First-principles data

Within r²SCAN+U, Mg7VO8 [R-3m] is found to have a unit cell volume (hexagonal axes) of 900.5 Å³ and a number of atoms in the cell of 96.
Within PBE, AuCuI₂ [P3m1] is found to have a cell volume of 125.0 Å³, a number of formula units Z of 1 and a volume per atom of 31.25 Å³.
Within r2SCAN, KY₂AgO₄ [P3̄m1] is found to have a unit cell volume (8 atoms) of 130.0 Å³ and a volume per atom of 16.25 Å³.
Within PET-MAD-S 1.6 (machine-learned potential), In₆P₅As [P3m1] is found to have a unit-cell volume (12 atoms) of 313.8 Å³.
Within PET-OMAD-S (machine-learned potential), Ni₃Al₄ [C2/m] is found to have a cell volume (14 atoms) of 197.9 Å³.
Within LAK, HfGeSi2O8 [I-4m2] is found to have a volume of the conventional unit cell of 243.4 Å³ and a number of atoms in the cell of 24.
Within PBE, RuRh [C2/m] is found to have a cell volume V (Z = 4) of 111.2 Å³.
Within r2SCAN, Ti₃TaN₂ [Cmcm] is found to have a unit cell volume (24 atoms) of 301.7 Å³ and a volume per atom of 12.57 Å³.
germanium [I4/mmm] was studied in Tersoff (force field), where its cell volume V (8 atoms) equals 193.3 Å³.
ordered W₀.₂₅Mo₀.₇₅ [Immm] was studied in PET-MAD-S 1.6 (machine-learned potential), where its cell volume V equals 127.0 Å³ and its number of atoms in the cell equals 8.
ordered Ga₀.₆Al₀.₄N [Cmc2₁] was studied in r2SCAN, where its unit-cell volume (40 atoms) equals 439.2 Å³ and its volume per atom equals 10.98 Å³.
Nb₂AsP [P6̄m2] was studied in PBE, where its cell volume V equals 67.29 Å³, its number of formula units Z equals 1 and its volume per atom equals 16.82 Å³.
Within optB88-vdW, beryllium hexaaluminate [P2₁/c] is found to have a volume of the conventional unit cell of 1204 Å³ and a number of formula units Z of 8.
Within r2SCAN, LaSc₃TaCN₄ [C2/m] is found to have a unit cell volume (40 atoms) of 516.4 Å³.
Cu2NiMoO6 [R3] was studied in SevenNet-0 (machine-learned potential), where its volume of the unit cell (hexagonal axes, Z = 3) equals 324.2 Å³ and its volume per atom equals 10.81 Å³.
AgFe₄MnSe₈ [F4̄3m] was studied in PBEsol (remark: not the ground state), where its unit-cell volume equals 1014 Å³ and its number of atoms in the cell equals 56.
rock-salt sodium bromide [Fm3̄m] was studied in LDA, where its unit cell volume equals 195.3 Å³, its number of atoms in the cell equals 8 and its volume per atom equals 24.41 Å³.
Within MS2, ZrPd₂Ga [Fm3̄m] is found to have a unit-cell volume (Z = 4) of 259.5 Å³.
ZrNiCuSi₂ [I4̄m2] was studied in r²SCAN+rVV10, where its cell volume equals 137.6 Å³ and its number of formula units Z equals 2.
Ga₄O₃ [C2/c] was studied in r2SCAN, where its volume of the conventional unit cell equals 1689 Å³, its number of atoms in the cell equals 112 and its volume per atom equals 15.08 Å³.
Within SevenNet-l3i5 (machine-learned potential), ThTl2F6 [P-62m] is found to have a unit cell volume of 164.4 Å³ and a number of formula units Z of 1.
Within r2SCAN, Ti₂GaS [R3m] is found to have a unit cell volume (hexagonal axes) of 193.5 Å³, a number of atoms in the cell of 12 and a volume per atom of 16.13 Å³.
YPt₂ [Fd3̄m] was studied in r2SCAN, where its unit-cell volume equals 447.1 Å³ and its number of atoms in the cell equals 24.
LuScTa₂O₈ [I4̄m2] was studied in r2SCAN, where its unit cell volume (24 atoms) equals 325.2 Å³.
BaLaBiI8 [C2] was studied in MACE-MPA-0 (machine-learned potential), where its unit cell volume (22 atoms) equals 899.2 Å³.
Within PBEsol, SbTeS [P1̄] is found to have a cell volume V of 167.5 Å³ and a number of formula units Z of 2.
Within PBEsol, Cs₂NaAlH₆ [Fm3̄m] is found to have a cell volume of 608.9 Å³ and a number of atoms in the cell of 40.
In₄Ni₄BiSb₃ [P4̄3m] was studied in HSE06, where its cell volume V equals 243.3 Å³ and its number of atoms in the cell equals 12.
Within LDA, RuNbCN [P6̄m2] is found to have a unit cell volume of 47.24 Å³ and a number of atoms in the cell of 4.
PtPdNi₂ [R3̄m] was studied in MACE-MPA-0 (machine-learned potential), where its unit cell volume (hexagonal axes) equals 324.4 Å³ and its number of atoms in the cell equals 24.
Sr₂YH₇ [P3m1] was studied in rev-vdW-DF2, where its volume of the conventional unit cell (10 atoms) equals 128.7 Å³.
Sn₂TeSeO₁₀ [C2] was studied in PBEsol, where its unit-cell volume (28 atoms) equals 423.1 Å³.